DFT results

With harmonic phonons (r²SCAN, with PBEsol+U's Born charges), we obtain for IrLa2O6 (P21/c, #14) a ratio of upper to lower edge energy of the lowest-energy phonon gap with the r2SCAN meta-GGA (taken as 1 if gapless) of 1.04, a DFT-r2SCAN zero point energy of 59.5 meV/atom, a phonon entropy at 298 K calculated with r2SCAN of 206.1 J/(mol K) and a harmonic heat capacity CV at 298 K (r2SCAN) of 179.1 J/(mol K).
Calculations on AsB5P4 (I-4, #82) with r²SCAN+rVV10, harmonic yield a ratio of upper to lower edge energy of the lowest-energy phonon gap with the r2SCAN meta-GGA (taken as 1 if gapless) of 1.29, a DFT-r2SCAN zero point energy of 98.6 meV/atom and a phonon entropy at 298 K calculated with r2SCAN of 107 J/(mol K).
With r²SCAN, harmonic, we obtain for CaCu3Zn2 (P6/mmm, #191) a ratio of upper to lower edge energy of the lowest-energy phonon gap with the r2SCAN meta-GGA (taken as 1 if gapless) of 1, a DFT-r2SCAN zero point energy of 27.9 meV/atom and a phonon entropy at 298 K calculated with r2SCAN of 212.4 J/(mol K).
Calculations on CaB2 (P6/mmm) with r²SCAN, harmonic yield a ratio of upper to lower edge energy of the lowest-energy phonon gap with the r2SCAN meta-GGA (taken as 1 if gapless) of 1, a DFT-r2SCAN zero point energy of 74.6 meV/atom and a phonon entropy at 298 K calculated with r2SCAN of 44.7 J/(mol K).
With r²SCAN+rVV10, harmonic, we obtain for AsHgInSe (R3m, #160) a ratio of upper to lower edge energy of the lowest-energy phonon gap with the r2SCAN meta-GGA (taken as 1 if gapless) of 1.11, a DFT-r2SCAN zero point energy of 23.0 meV/atom and a phonon entropy at 298 K calculated with r2SCAN of 180.4 J/(mol K).
Calculations on AlFO (P-6m2, #187) with r²SCAN, harmonic yield a ratio of upper to lower edge energy of the lowest-energy phonon gap with the r2SCAN meta-GGA (taken as 1 if gapless) of 1, a DFT-r2SCAN zero point energy of 82.8 meV/atom and a phonon entropy at 298 K calculated with r2SCAN of 42.3 J/(mol K).
Calculations on HfOZr4 (C2/c, #15) (element: O) with r²SCAN, harmonic yield a ratio of upper to lower edge energy of the lowest-energy phonon gap with the r2SCAN meta-GGA (taken as 1 if gapless) of 1.57, a DFT-r2SCAN zero point energy of 35.7 meV/atom, a phonon entropy at 298 K calculated with r2SCAN of 190.8 J/(mol K), an O phonon band center from r2SCAN of 410 1/cm, an O-sublattice mean force constant at the r2SCAN level of 162 N/m and an RMS displacement of O along one axis at 0 K (r2SCAN) of 0.0529 Å.
With r²SCAN+rVV10, harmonic, we obtain for KO3W (Pm-3m, #221) a ratio of upper to lower edge energy of the lowest-energy phonon gap with the r2SCAN meta-GGA (taken as 1 if gapless) of 1.13, a DFT-r2SCAN zero point energy of 66.4 meV/atom and a phonon entropy at 298 K calculated with r2SCAN of 91.5 J/(mol K).
Calculations on Ca4Al6O13 (I-43m) with r²SCAN, harmonic yield a ratio of upper to lower edge energy of the lowest-energy phonon gap with the r2SCAN meta-GGA (taken as 1 if gapless) of 1.06, a DFT-r2SCAN zero point energy of 80.1 meV/atom and a phonon entropy at 298 K calculated with r2SCAN of 389 J/(mol K).
Calculations on O6Si2Zr (C2/c, #15) with r²SCAN, harmonic yield a ratio of upper to lower edge energy of the lowest-energy phonon gap with the r2SCAN meta-GGA (taken as 1 if gapless) of 1.03, a DFT-r2SCAN zero point energy of 92.8 meV/atom and a phonon entropy at 298 K calculated with r2SCAN of 133.2 J/(mol K).
With r²SCAN+rVV10, harmonic, we obtain for TaTe4 (P4/ncc, #130) a ratio of upper to lower edge energy of the lowest-energy phonon gap with the r2SCAN meta-GGA (taken as 1 if gapless) of 1, a DFT-r2SCAN zero point energy of 21.5 meV/atom and a phonon entropy at 298 K calculated with r2SCAN of 210.0 J/(mol K).
Calculations on AlC2Nb3 (P63/mmc, #194) (element: Al) with r²SCAN, harmonic yield a ratio of upper to lower edge energy of the lowest-energy phonon gap with the r2SCAN meta-GGA (taken as 1 if gapless) of 1.09, a DFT-r2SCAN zero point energy of 64.7 meV/atom, a phonon entropy at 298 K calculated with r2SCAN of 115.2 J/(mol K), an Al phonon band center from r2SCAN of 243 1/cm, an Al-sublattice mean force constant at the r2SCAN level of 103 N/m and an RMS displacement of Al along one axis at 0 K (r2SCAN) of 0.0534 Å.
With r²SCAN+rVV10, harmonic, we obtain for BiSe4Te (P2/m, #10) a ratio of upper to lower edge energy of the lowest-energy phonon gap with the r2SCAN meta-GGA (taken as 1 if gapless) of 1, a DFT-r2SCAN zero point energy of 19.5 meV/atom and a phonon entropy at 298 K calculated with r2SCAN of 270.0 J/(mol K).
Calculations on Ba5MgMo2O15Sc2 (R-3m, #166) with r²SCAN, harmonic yield a ratio of upper to lower edge energy of the lowest-energy phonon gap with the r2SCAN meta-GGA (taken as 1 if gapless) of 1.06, a DFT-r2SCAN zero point energy of 57.9 meV/atom and a phonon entropy at 298 K calculated with r2SCAN of 565 J/(mol K).
With r²SCAN+rVV10, harmonic, we obtain for CaGeTe2 (Pm) a ratio of upper to lower edge energy of the lowest-energy phonon gap with the r2SCAN meta-GGA (taken as 1 if gapless) of 1, a DFT-r2SCAN zero point energy of 21.6 meV/atom and a phonon entropy at 298 K calculated with r2SCAN of 172.0 J/(mol K).
With r²SCAN, harmonic, we obtain for Ba4In6O13 (Iba2, #45) a ratio of upper to lower edge energy of the lowest-energy phonon gap with the r2SCAN meta-GGA (taken as 1 if gapless) of 1, a DFT-r2SCAN zero point energy of 49.4 meV/atom and a phonon entropy at 298 K calculated with r2SCAN of 616 J/(mol K).